Simulation summary

* B1 indium arsenide: r2SCAN (remark: doubtful) density of states within about 0.4 eV of the Fermi energy 0.416 states/eV per atom
* gallium arsenide (001) covered by dicopper antimonide: r2SCAN interfacial energy σ 0.73 J m-2